Simulation summary

* brookite TiO$_{2}$ in Pbca, No. 61: PET-OMAD-S (machine-learned potential) volume of the unit cell 255.1 Å³, number of atoms in the cell 24
* NbTi$_{3}$C$_{4}$ in P$\bar{4}$3m, No. 215: r²SCAN+SOC cell volume V 106.9 Å³, number of atoms in the cell 8
* cinnabar (HgS) in P3221: rev-vdW-DF2 unit-cell volume 147.6 Å³, number of atoms in the cell 6
* Mg2AgBr5 in Cmcm: r²SCAN cell volume 883.1 Å³, number of atoms in the cell 32
* SnSiO$_{3}$ in R$\bar{3}$, No. 148: r²SCAN+rVV10 unit-cell volume (hexagonal axes) 399.3 Å³, number of formula units Z 6, volume per atom 13.31 Å³
* Mn$_{4}$SbAs$_{3}$ in P$\bar{6}$m2, No. 187: r²SCAN unit cell volume (8 atoms) 147.8 Å³
* PbFe$_{2}$ in P6$_{3}$/mmc, No. 194: GGA-PBEsol unit cell volume (Z = 2) 91.13 Å³
* RbRhTe2 in R-3m: LAK volume of the conventional unit cell (hexagonal axes) 372.3 Å³, number of formula units Z 3
* Ir$_{2}$RuNi in P4/mmm, No. 123: r²SCAN conventional cell volume 52.72 Å³, number of formula units Z 1
* LaCa$_{2}$N$_{2}$ in C2/m, No. 12: vdW-DF2 unit-cell volume 230.4 Å³, number of formula units Z 2
* Zn$_{2}$Ag in P6$_{3}$/mmc, No. 194: GGA-PBEsol unit cell volume 176.2 Å³, number of formula units Z 4, volume per atom 14.68 Å³
* Be$_{5}$Se$_{3}$S$_{2}$ in Cmc2$_{1}$, No. 36: HSE06 cell volume V (40 atoms) 636.8 Å³, volume per atom 15.92 Å³
* MoHfTe$_{4}$ in P2, No. 3: r²SCAN+rVV10 conventional cell volume 167.8 Å³, number of atoms in the cell 6
* SrLiP in P$\bar{6}$m2, No. 187: r²SCAN cell volume 67.51 Å³, number of atoms in the cell 3
* In$_{3}$Au$_{2}$Tb$_{3}$ in P$\bar{6}$2m, No. 189: r²SCAN unit cell volume (Z = 1) 194.5 Å³
* CrY$_{2}$O$_{6}$ in I$\bar{4}$2m, No. 121: r²SCAN conventional cell volume (18 atoms) 243.4 Å³
* AuTa$_{6}$C$_{4}$Sb in Pmmn, No. 59: r²SCAN conventional cell volume (Z = 2) 329.0 Å³, volume per atom 13.71 Å³
* PtHfGe in P$\bar{6}$2m, No. 189: r²SCAN conventional cell volume 151.7 Å³, number of formula units Z 3
* KRhSn3 in Pm-3m: r²SCAN cell volume 141.6 Å³, number of formula units Z 1
* Hg$_{2}$PtPd in P4/mmm, No. 123: r²SCAN volume of the conventional unit cell 70.16 Å³, number of formula units Z 1
* In$_{2}$CuPS$_{2}$ in I$\bar{4}$m2, No. 119: WC cell volume (Z = 2) 272.8 Å³
* NiCu$_{2}$Si in P$\bar{3}$m1, No. 164: r²SCAN volume of the unit cell (Z = 2) 96.40 Å³
* ZnBeTe$_{2}$ in Pmc2$_{1}$, No. 26: PET-MAD-S 1.6+D3(BJ) (machine-learned potential) conventional cell volume 200.5 Å³, number of atoms in the cell 8
* SnThK$_{2}$Se$_{4}$ in P2/m, No. 10: r²SCAN conventional cell volume 250.8 Å³, number of formula units Z 1, volume per atom 31.35 Å³
* Eu$_{3}$PbSe$_{4}$ in Pmmm, No. 47: r²SCAN+rVV10 volume of the unit cell (8 atoms) 228.6 Å³
* Sb$_{2}$Al$_{2}$P$_{3}$As in Amm2, No. 38: PET-OMat-S (machine-learned potential) conventional cell volume 406.9 Å³, number of formula units Z 2
* Lu4ScAl5 in P4/mmm: r²SCAN conventional cell volume (10 atoms) 209.5 Å³, volume per atom 20.95 Å³
* Eu$_{2}$BO$_{3}$Cl in P$\bar{3}$m1, No. 164: GGA-PBE volume of the unit cell (Z = 2) 241.5 Å³, volume per atom 17.25 Å³
* TiCdAg$_{2}$Te$_{4}$ in I$\bar{4}$2m, No. 121: PET-OMat-S (machine-learned potential) unit cell volume (16 atoms) 531.5 Å³, volume per atom 33.22 Å³
* Al$_{2}$InBN$_{4}$ in P$\bar{4}$2m, No. 111: GGA-PBEsol volume of the unit cell 81.67 Å³, number of atoms in the cell 8
* RuScCa$_{2}$O$_{6}$ in Fm$\bar{3}$m, No. 225: rSCAN (remark: not the ground state) cell volume 491.0 Å³, number of formula units Z 4
* LaScGa4 in P6/mmm: LDA volume of the conventional unit cell (6 atoms) 114.2 Å³, volume per atom 19.04 Å³